rhombohedral lanthanum aluminium oxide / r2SCAN meta-GGA / Debye velocity v$_D$ 4.50 km/s / maximum sound velocity over all directions 8.08 km/s / speed of the slowest acoustic mode in its slowest direction 3.09 km/s / Z$_{ac}$ (polycrystalline) 47.6 MRayl / Cahill–Watson–Pohl κ$_L$,min at room temperature 1.37 W/(m K)
Sr$_6$CdZr(BO$_3$)$_6$ (R$\bar{3}$) / r2SCAN meta-GGA / Debye velocity v$_D$ 3.37 km/s / maximum sound velocity over all directions 6.14 km/s / speed of the slowest acoustic mode in its slowest direction 2.61 km/s / Z$_{ac}$ (polycrystalline) 24.3 MRayl / Cahill–Watson–Pohl κ$_L$,min at room temperature 1.04 W/(m K)
LiBeAs (P4/nmm) / rev-vdW-DF2 / Debye velocity v$_D$ 3.45 km/s / maximum sound velocity over all directions 6.60 km/s / speed of the slowest acoustic mode in its slowest direction 1.91 km/s / Z$_{ac}$ (polycrystalline) 19.0 MRayl / Cahill–Watson–Pohl κ$_L$,min at room temperature 0.98 W/(m K)
Hg4ZnS5 (R3m) / r2SCAN meta-GGA / Debye velocity v$_D$ 1.72 km/s / maximum sound velocity over all directions 3.88 km/s / speed of the slowest acoustic mode in its slowest direction 1.14 km/s / Z$_{ac}$ (polycrystalline) 24.0 MRayl / Cahill–Watson–Pohl κ$_L$,min at room temperature 0.42 W/(m K)